Task: estimate the HSE06 hybrid DFT result for a chlorine substitutional on oxygen in GeO<sub>8</sub>Y<sub>4</sub> (Pnma) (crystallographic site 4c, frac. coords. [0.12, 0.25, 0.78]).
Answer: (+/-) transition level above the valence band 3.63 eV and (+/-) transition level below the conduction band 1.37 eV